First-principles data

r2SCAN+rVV10 gives non-crystalline Ge–Si–Te–S (44 at.% Ge, 13 at.% Si, 13 at.% Te and 30 at.% S) (remark: a learned potential made the glass) a vibrational entropy at 300 K of 4.01 k_B per atom and a zero-point energy of 38.2 meV/atom.